DFT results

r2SCAN gives V3AuN (Pm-3m) a magnetic moment of 0.00 Bohr magnetons per atom.
r2SCAN predicts that YScMnNiIr (Pbcm) has a magnetic moment of 0.00 Bohr magnetons per atom.
r2SCAN gives UIr2Zn20 (Fd-3m) a magnetic moment of 0.11 Bohr magnetons per atom.
r2SCAN predicts that LaPd2O4 (I41/a) has a magnetic moment of 0.06 Bohr magnetons per atom.
r2SCAN gives layered perovskite Sr2RuO4 (I4/mmm) a magnetic moment of 0.29 Bohr magnetons per atom.
r2SCAN gives OsSi (Pm-3m) a magnetic moment of 0.00 Bohr magnetons per atom.
r2SCAN+U+rVV10 gives Ca2Mo3O8 (P-1) a magnetic moment of 0.15 Bohr magnetons per atom.
HSE06 gives CuZnP2O7 (C2/m) (remark: not the ground state) a magnetic moment of 0.09 Bohr magnetons per atom.
r2SCAN predicts that NaCu4Sb2 (R-3m) has a magnetic moment of 0.00 Bohr magnetons per atom.
r2SCAN gives Hf2Hg2B3 (R-3m) a magnetic moment of 0.00 Bohr magnetons per atom.
r2SCAN predicts that Ba4BiAsO (I4mm) has a magnetic moment of 0.00 Bohr magnetons per atom.
r2SCAN+U gives perovskite KNiF3 (Pm-3m) a magnetic moment of 0.00 Bohr magnetons per atom.